Compound & Space group & Functional & Remark & Magnetic moment [μB/formula unit] \\
\hline
Mo$_{3}$Pt$_{3}$Co$_{2}$ & Pmm2 & DFT (PBEsol) & another spin order may be lower & 2.90 \\
Cd$_{3}$Co$_{3}$B$_{4}$O$_{12}$ & R3 & PBE+U & another spin order may be lower & 2.99 \\
NbNi$_{6}$Si & Pm$\bar{3}$m & DFT (r2SCAN) & - & 0.00 \\
Mg$_{2}$IrIn & P6$_{3}$/mmc & DFT (r2SCAN) & - & 0.00 \\
MoTeSe & R3m & optB88-vdW & - & 0.00 \\
TiVS$_{4}$ & P$\bar{3}$m1 & DFT (LDA) & - & 0.00 \\
KYSiSe4 & P21 & r2SCAN+rVV10 & - & 0.00 \\
In3BO6 & Pnma & DFT (r2SCAN) & - & 0.00 \\